DFT results

Q: What does r2SCAN+U+rVV10 give for NaLiCoBr4 in I-4?
A: The unit-cell volume (14 atoms) is 402.8 Å³ and the volume per atom is 28.77 Å³.

Task: estimate the PET-OMAD-S+D3(BJ) (machine-learned potential) result for ScAsS4 in P-1.
Answer: volume of the unit cell 245.7 Å³ and number of formula units Z 2

Task: estimate the PET-MAD-S 1.6 (machine-learned potential) result for Ga3B2NAs4 in R3m.
Answer: unit cell volume (hexagonal axes) 497.2 Å³, number of formula units Z 3 and volume per atom 16.57 Å³

Q: What does GFN1-xTB (tight binding) give for Cu$_{6}$BrCl$_{5}$ in P31m, #157?
A: The volume of the conventional unit cell (Z = 1) is 257.3 Å³.

Q: What does optPBE-vdW give for LaThSe$_{4}$Cl$_{4}$ in C2, #5?
A: The unit-cell volume (Z = 2) is 613.3 Å³.

Task: estimate the HSE06 result for Cs$_{2}$MoSiN$_{4}$ in F$\bar{4}$3m, #216.
Answer: cell volume (Z = 4) 562.2 Å³ and volume per atom 17.57 Å³

Task: estimate the PW91 result for TiIn in P4/mmm, #123.
Answer: volume of the conventional unit cell (2 atoms) 38.39 Å³

Q: What does r²SCAN give for RuRh3Pt4 in C2/m?
A: The volume of the conventional unit cell (Z = 2) is 231.7 Å³ and the volume per atom is 14.48 Å³.

Task: estimate the r2SCAN+rVV10 result for dicesium disulfide (Cs$_{2}$S$_{2}$) in P$\bar{6}$2m, #189.
Answer: volume of the conventional unit cell (12 atoms) 464.5 Å³

Q: What does r2SCAN+rVV10 give for YbI2 in Pnma?
A: The unit cell volume is 417.5 Å³, the number of formula units Z is 4 and the volume per atom is 34.79 Å³.

Task: estimate the PET-OMat-S+D3(BJ) (machine-learned potential) result for ordered In$_{0.25}$Ga$_{0.75}$Te$_{0.5}$Se$_{0.5}$ in P3m1, #156.
Answer: unit cell volume 225.3 Å³ and number of atoms in the cell 8

Q: What does HSEsol give for AlW$_{2}$Ti in Imm2, #44?
A: The unit cell volume is 123.9 Å³ and the number of formula units Z is 2.